r2SCAN meta-GGA gives the Y-Au compound Y3Au5 [No. 189] a mean Bader basin volume (Y) of 14.9 Å³ and a mean Bader basin volume (Au) of 26.4 Å³.
r2SCAN meta-GGA gives the strontium platinum germanide Sr3Pt4Ge4 [No. 71] a mean Bader basin volume (Sr) of 18.3 Å³, a mean Bader basin volume (Pt) of 26.4 Å³ and a mean Bader basin volume (Ge) of 20.0 Å³.
r2SCAN meta-GGA gives the Sr-Ag-Al compound SrAg5Al7 [No. 44] a mean Bader basin volume (Sr) of 18.4 Å³, a mean Bader basin volume (Ag) of 22.2 Å³ and a mean Bader basin volume (Al) of 15.1 Å³.
r2SCAN meta-GGA gives Ta4Cr3Fe [Pmmm] a mean Bader basin volume (Ta) of 15.7 Å³, a mean Bader basin volume (Cr) of 13.1 Å³ and a mean Bader basin volume (Fe) of 14.6 Å³.
r2SCAN+rVV10 predicts that MgAl2TeSe3 [P1] has a mean Bader basin volume (Mg) of 7.1 Å³, a mean Bader basin volume (Al) of 6.7 Å³, a mean Bader basin volume (Te) of 47.6 Å³ and a mean Bader basin volume (Se) of 40.1 Å³.
r2SCAN meta-GGA gives the barium zinc germanide Ba3Zn4Ge4 [No. 71] a mean Bader basin volume (Ba) of 27.4 Å³, a mean Bader basin volume (Zn) of 19.4 Å³ and a mean Bader basin volume (Ge) of 28.0 Å³.
r2SCAN meta-GGA predicts that the rubidium copper oxide Rb3CuO2 [No. 14] has a mean Bader basin volume (Rb) of 27.0 Å³, a mean Bader basin volume (Cu) of 22.3 Å³ and a mean Bader basin volume (O) of 18.9 Å³.
r2SCAN meta-GGA gives Rb2Mg(H2P2O7)2·2H2O [No. 2] a mean Bader basin volume (Rb) of 27.1 Å³, a mean Bader basin volume (Mg) of 4.6 Å³, a mean Bader basin volume (H) of 1.5 Å³, a mean Bader basin volume (P) of 2.9 Å³ and a mean Bader basin volume (O) of 17.5 Å³.
r2SCAN+rVV10 gives Rb2HgCl2F2 [No. 139] a mean Bader basin volume (Rb) of 26.0 Å³, a mean Bader basin volume (Hg) of 17.9 Å³, a mean Bader basin volume (Cl) of 34.6 Å³ and a mean Bader basin volume (F) of 14.7 Å³.
r2SCAN+rVV10 predicts that C13H15NO3 [P-1] has a mean Bader basin volume (C) of 9.0 Å³, a mean Bader basin volume (H) of 6.2 Å³, a mean Bader basin volume (O) of 16.2 Å³ and a mean Bader basin volume (N) of 14.0 Å³.
r2SCAN meta-GGA predicts that CdP2 [I4122] has a mean Bader basin volume (Cd) of 21.7 Å³ and a mean Bader basin volume (P) of 22.8 Å³.
r2SCAN meta-GGA predicts that Zr6CON2 [No. 146] has a mean Bader basin volume (Zr) of 16.1 Å³, a mean Bader basin volume (C) of 14.4 Å³, a mean Bader basin volume (O) of 10.9 Å³ and a mean Bader basin volume (N) of 12.4 Å³.
r2SCAN+rVV10 predicts that CeAgCl6 [C2/m] has a mean Bader basin volume (Ag) of 17.6 Å³, a mean Bader basin volume (Ce) of 17.7 Å³ and a mean Bader basin volume (Cl) of 31.6 Å³.
r2SCAN+rVV10 gives Na5AgI6 [C2/m] a mean Bader basin volume (Na) of 10.1 Å³, a mean Bader basin volume (Ag) of 21.7 Å³ and a mean Bader basin volume (I) of 51.6 Å³.
r2SCAN+rVV10 predicts that C2H8ClN5O [No. 2] has a mean Bader basin volume (C) of 6.5 Å³, a mean Bader basin volume (H) of 2.9 Å³, a mean Bader basin volume (O) of 19.7 Å³, a mean Bader basin volume (N) of 13.7 Å³ and a mean Bader basin volume (Cl) of 31.9 Å³.
r2SCAN meta-GGA predicts that Co3GaSn5 [C2/m] has a mean Bader basin volume (Co) of 15.0 Å³, a mean Bader basin volume (Ga) of 19.0 Å³ and a mean Bader basin volume (Sn) of 24.3 Å³.
r2SCAN+U predicts that perovskite CdVO3 has a mean Bader basin volume (Cd) of 13.1 Å³, a mean Bader basin volume (V) of 6.8 Å³ and a mean Bader basin volume (O) of 11.1 Å³.
r2SCAN+rVV10 gives C15H13ClO5 [No. 2] a mean Bader basin volume (C) of 8.9 Å³, a mean Bader basin volume (H) of 6.5 Å³, a mean Bader basin volume (O) of 15.3 Å³ and a mean Bader basin volume (Cl) of 30.2 Å³.
r2SCAN+rVV10 predicts that AlICl6 [P21] has a mean Bader basin volume (Al) of 4.5 Å³, a mean Bader basin volume (I) of 27.9 Å³ and a mean Bader basin volume (Cl) of 32.3 Å³.
r2SCAN+U gives the lead indium chromium fluoride PbInCrF6 [No. 163] a mean Bader basin volume (Pb) of 23.4 Å³, a mean Bader basin volume (In) of 26.6 Å³, a mean Bader basin volume (Cr) of 7.6 Å³ and a mean Bader basin volume (F) of 14.9 Å³.
r2SCAN meta-GGA gives bøgvadite (Na2Ba2SrAl4F20) a mean Bader basin volume (Na) of 8.0 Å³, a mean Bader basin volume (Ba) of 22.9 Å³, a mean Bader basin volume (Sr) of 17.3 Å³, a mean Bader basin volume (Al) of 3.0 Å³ and a mean Bader basin volume (F) of 14.0 Å³.
r2SCAN meta-GGA predicts that the Ba-Mg compound Ba2Mg [No. 139] has a mean Bader basin volume (Ba) of 47.1 Å³ and a mean Bader basin volume (Mg) of 57.8 Å³.
r2SCAN meta-GGA gives zinc metavanadate [No. 38] a mean Bader basin volume (Zn) of 10.3 Å³, a mean Bader basin volume (V) of 7.1 Å³ and a mean Bader basin volume (O) of 16.9 Å³.
r2SCAN+rVV10 gives C17H14O3S [No. 2] a mean Bader basin volume (C) of 10.7 Å³, a mean Bader basin volume (H) of 6.5 Å³, a mean Bader basin volume (O) of 17.1 Å³ and a mean Bader basin volume (S) of 5.6 Å³.